Nb6Cr (C2/m)
functional: PET-MAD-S 1.6 (machine-learned potential)
cell volume V: 241.1 Å³
number of atoms in the cell: 14
volume per atom: 17.22 Å³

Ir4GeSi (P4mm)
functional: GGA-PBEsol
unit cell volume: 87.34 Å³
number of formula units Z: 1

CdHg4Se2Te3 (R3m)
functional: PBE0
unit-cell volume (hexagonal axes): 985.4 Å³
number of formula units Z: 3

AlAsO4 (Cmmm)
functional: r²SCAN
unit-cell volume: 107.4 Å³
number of formula units Z: 2

BeIn2Al6SiN10 (P1)
functional: HSE
unit cell volume (Z = 1): 215.6 Å³

ScAu2FeO4 (C2/m)
functional: GGA-PBE
unit cell volume (16 atoms): 215.3 Å³
volume per atom: 13.46 Å³

Pd5AgSe (P4/mmm)
functional: HISS
unit cell volume (Z = 1): 112.7 Å³

Na5LiSe6 (P-62m)
functional: LDA
unit-cell volume (12 atoms): 280.5 Å³
volume per atom: 23.37 Å³